Computed values

- Pt9FeCr2 (P4/mmm, No. 123): PBEsol+SOC total magnetic moment per formula unit 9.97 μB
- NbAgCl6 (R3, No. 146): r²SCAN+rVV10 total magnetic moment per formula unit 0.00 μB
- PdRhLaGe2 (I-4m2, No. 119): DFT-r2SCAN (remark: the magnetic order is undecided) total magnetic moment per formula unit 0.56 μB
- NaLa(SO4)2·H2O (P3121, No. 152): DFT-r2SCAN total magnetic moment per formula unit 0.00 μB